When Cs3RbCl4 in Cmmm is calculated with r²SCAN+rVV10, the electron effective mass m* is 0.43 m_0.